DFT results

According to PBE, SnWO5 in Pm has a cell volume (Z = 1) of 96.96 Å³.

At the PET-OMAD-S+D3(BJ) (machine-learned potential) level, MoSTe in R3m shows a cell volume (hexagonal axes, 9 atoms) of 172.6 Å³.